When Y3Pt5Cu2 (P4/mbm, tetragonal) is calculated with r2SCAN, the unit-cell volume is 358.0 Å³, the number of atoms in the cell is 20 and the volume per atom is 17.90 Å³.
We ran r2SCAN on HfMo2O6 (Pbcn) and found that its cell volume V (Z = 4) is 410.0 Å³ and its volume per atom is 11.39 Å³.
When Ti4MoC5 (I4/m) is calculated with PBEsol, the volume of the unit cell is 197.6 Å³, the number of atoms in the cell is 20 and the volume per atom is 9.880 Å³.
When La2Ag2SiSn (P3m1) is calculated with BEEF-vdW, the unit cell volume (6 atoms) is 154.1 Å³.
We ran LDA on Cs2TiBrI2Cl3 (Cm, monoclinic) and found that its cell volume (Z = 2) is 571.7 Å³.
We ran MACE-MPA-0 (machine-learned potential) on Pb3NP (Pm-3m, cubic) and found that its unit cell volume is 122.1 Å³, its number of atoms in the cell is 5 and its volume per atom is 24.41 Å³.
When Hf5C2Ge2Sn (R3m, rhombohedral) is calculated with r2SCAN, the unit cell volume (hexagonal axes) is 611.9 Å³ and the number of atoms in the cell is 30.
We ran PET-OMAD-S (machine-learned potential) on AuNCO (Cmcm, orthorhombic) (remark: doubtful: it relaxed to a cell whose proportions differ from the given one's by over 8%) and found that its unit cell volume (16 atoms) is 261.4 Å³.
When BaCaPb (Pnma, orthorhombic) is calculated with PBEsol, the conventional cell volume is 449.9 Å³ and the number of atoms in the cell is 12.
We ran MS2 on Mg4HfTiO8 (P2221, orthorhombic) and found that its unit cell volume is 311.4 Å³ and its number of formula units Z is 2.
When Re23OsAl24Si24 (Amm2, orthorhombic) is calculated with r2SCAN, the volume of the unit cell (Z = 2) is 1943 Å³ and the volume per atom is 13.49 Å³.
When Hf3ZrS8 (C2/m, monoclinic) is calculated with PBE+D3(BJ), the cell volume V is 518.0 Å³, the number of atoms in the cell is 24 and the volume per atom is 21.58 Å³.
When CsKCl2F2 (I4mm, tetragonal) is calculated with r2SCAN, the unit cell volume is 309.1 Å³ and the number of atoms in the cell is 12.
We ran r2SCAN on Ni3Sb2Se2 (P-3m1, trigonal) and found that its volume of the unit cell (Z = 1) is 127.9 Å³.
We ran PBEsol on NaMoO2 (R-3m) and found that its unit cell volume (hexagonal axes) is 122.2 Å³ and its number of atoms in the cell is 12.
When rock-salt GdAs is calculated with PBE+D3, the volume of the unit cell is 196.2 Å³, the number of atoms in the cell is 8 and the volume per atom is 24.53 Å³.